Rb2SiAsP (space group Ima2) | DFT-HSE06 | cell volume 627.6 Å³ | number of formula units Z 4
FeCo3 (space group Fm-3m) | DFT-PBE | cell volume (Z = 4) 180.6 Å³ | volume per atom 11.29 Å³
WCrNi (space group Imma) | DFT-PBEsol | cell volume (Z = 4) 147.0 Å³ | volume per atom 12.25 Å³
MnP-type PtGe (space group Pnma) | DFT-HSE06 | cell volume 130.1 Å³ | number of atoms in the cell 8
InGa2AlAs4 (space group Cm) | DFT (LDA) | cell volume 375.2 Å³ | number of formula units Z 2
Na3HgF6 (space group R3) | DFT-r2SCAN | cell volume (hexagonal axes) 427.8 Å³ | number of formula units Z 3
PbGe11O16 (space group C222) | DFT-r2SCAN | cell volume 773.9 Å³ | number of atoms in the cell 56
SrCaHfZrO6 (space group F-43m) | DFT-PBE | cell volume 567.7 Å³ | number of formula units Z 4